First-principles data

Compound, Space group, Method, Remark, Result
Ca1 Ge1 O5 Zr1, "P-1, No. 2", LDA, -, volume of the conventional unit cell (16 atoms) 204.1 Å³
antifluorite Li2S, "Fm-3m, No. 225", PBEsol, doubtful, volume of the conventional unit cell (Z = 4) 184.7 Å³